Simulation summary

| compound | symmetry | method | result |
|---|---|---|---|
| tetragonal Mg$_{2}$Tc | P4/nmm | DFT (r2SCAN) | unit-cell volume (6 atoms) 110.8 Å³ |
| CsCeZnS3 | Cmcm | DFT (r2SCAN) | conventional cell volume (24 atoms) 708.0 Å³ |
| monoclinic Zn$_{2}$Sn$_{2}$SbP$_{3}$ | C2 | DFT (r2SCAN) | cell volume 393.4 Å³; number of atoms in the cell 16 |
| hexagonal Co$_{2}$IrNiAs$_{2}$ | P$\bar{6}$2m | MACE-MPA-0 (machine-learned potential) | volume of the conventional unit cell (Z = 3) 239.3 Å³ |
| orthorhombic In$_{2}$Mo$_{3}$O$_{12}$ | - | DFT (r2SCAN) | volume of the conventional unit cell 1261 Å³; number of atoms in the cell 68; volume per atom 18.54 Å³ |
| PbGe | F-43m | PET-OMAD-S (machine-learned potential) | unit cell volume (Z = 4) 252.8 Å³ |
| Pd2Cu3Au | P4/mmm | DFT (r2SCAN) | unit cell volume 81.72 Å³; number of formula units Z 1 |
| hexagonal Mn$_{3}$Cu$_{4}$Ge$_{2}$ | P$\bar{6}$2m | DFT (r2SCAN) | volume of the conventional unit cell (9 atoms) 119.4 Å³ |
| Ni2MnGeO6 | P1 | r2SCAN+U | unit cell volume (Z = 2) 207.6 Å³ |
| Zn3STe2 | P3m1 | Stillinger-Weber (force field) | conventional cell volume 153.0 Å³; number of atoms in the cell 6; volume per atom 25.50 Å³ |
| Y4S2TeSeH4 | C2/m | DFT (r2SCAN) | conventional cell volume 400.5 Å³; number of formula units Z 2; volume per atom 16.69 Å³ |
| CuSc3As2Te2 | P-4m2 | SevenNet-l3i5 (machine-learned potential) | unit-cell volume (8 atoms) 239.0 Å³ |
| monoclinic PtCo$_{2}$Ru$_{2}$Al$_{5}$ | C2/m | BEEF-vdW | cell volume 291.1 Å³; number of formula units Z 2 |
| tetragonal AgCuIn$_{4}$ | I422 | DFT-PBEsol | volume of the unit cell (12 atoms) 245.3 Å³ |
| VO2 | Pnma | r2SCAN+U | volume of the unit cell (Z = 8) 264.2 Å³ |
| hexagonal ScCuBe$_{4}$ | P6$_{2}$22 | DFT (r2SCAN) | unit cell volume 198.4 Å³; number of atoms in the cell 18 |
| double perovskite Ba$_{2}$MgWO$_{6}$ | Fm$\bar{3}$m | r2SCAN+rVV10 | volume of the conventional unit cell 528.0 Å³; number of formula units Z 4 |
| L12 TaIr$_{3}$ | Pm$\bar{3}$m | SevenNet-l3i5 (machine-learned potential) | unit cell volume 60.60 Å³; number of atoms in the cell 4 |
| CsTmCdTe3 | Cmcm | vdW-DF-cx | cell volume (24 atoms) 853.4 Å³ |
| Cs3Bi2Cl9 | P-3m1 | r2SCAN+rVV10 | volume of the unit cell (Z = 1) 462.3 Å³ |
| monoclinic InAsTe$_{3}$ | P2$_{1}$/m | optB86b-vdW | volume of the unit cell (Z = 2) 298.4 Å³ |
| Cr2Ir | Fd-3m | DFT (r2SCAN) | volume of the unit cell 291.6 Å³; number of formula units Z 8 |
| D8₈ Mn$_{5}$Si$_{3}$ | - | r2SCAN+rVV10 | conventional cell volume (Z = 2) 200.6 Å³; volume per atom 12.54 Å³ |
| rhombohedral AsSbSeTe$_{2}$ | R3m | PBE+D3(BJ) | unit-cell volume (hexagonal axes, Z = 3) 412.4 Å³; volume per atom 27.49 Å³ |